DFT results

tetragonal La2CoNi3Ge4 (P-4m2); DFT (r2SCAN); maximum spin moment within an atomic sphere 1.50 Bohr magnetons